Calculated properties

NbSi in No. 63, dilute Ag dopant by r²SCAN => heat of solution of Ag 1.48 eV, heat of solution of Ag at saturation 1.48 eV, change of volume by one atom of Ag 6.4 Å³